At the DFT (r2SCAN) level, Sc₂B₃H in No. 63 shows a volume of the conventional unit cell (24 atoms) of 235.9 Å³. At the PET-OMAD-S (machine-learned potential) level, MgZrPd₂ in No. 123 shows a cell volume of 68.26 Å³ and a number of atoms in the cell of 4. At the MACE-MPA-0+D3(BJ) (machine-learned potential) level, ScInN₂ in No. 129 shows a unit cell volume of 95.66 Å³ and a number of formula units Z of 2. At the DFT (r2SCAN) level, PbHgS₂ in No. 156 shows a unit cell volume of 122.2 Å³ and a number of formula units Z of 1. At the Stillinger-Weber (force field) level, cadmium(II) telluride (CdTe) shows a cell volume (Z = 4) of 275.4 Å³. At the PET-MAD-S 1.6 (machine-learned potential) level, Si₅Sn in No. 155 shows a cell volume V (hexagonal axes) of 317.3 Å³ and a number of formula units Z of 3. At the r²SCAN+rVV10 level, yttrium orthotantalate (YTaO₄) in No. 141 shows a cell volume of 347.8 Å³ and a number of formula units Z of 4. At the SCAN level, Cs₂LiBiBr₆ in No. 225 shows a unit cell volume of 1389 Å³ and a number of formula units Z of 4. According to optB86b-vdW, hcp palladium has a volume of the conventional unit cell (2 atoms) of 29.91 Å³. According to EAM (force field), Co₃Pd in No. 44 has a unit cell volume of 97.47 Å³ and a number of atoms in the cell of 8. According to DFT (r2SCAN), Fe₆GeSi in No. 123 has a volume of the unit cell of 93.12 Å³ and a number of formula units Z of 1. According to r²SCAN+rVV10, Au₂RuBr₆ in No. 148 has a unit cell volume (hexagonal axes, 27 atoms) of 693.9 Å³. At the MACE-MPA-0 (machine-learned potential) level, rutile manganous fluoride shows a conventional cell volume of 83.63 Å³ and a number of formula units Z of 2. At the DFT (PBE) level, RuIr3O8 in R-3 shows a unit cell volume (hexagonal axes, 36 atoms) of 356.8 Å³. At the r²SCAN+rVV10 level, SnS in Amm2 shows a cell volume V of 307.6 Å³ and a number of formula units Z of 6. According to r²SCAN+rVV10, PdAlTe2 in P-3m1 has a volume of the unit cell (Z = 2) of 219.1 Å³.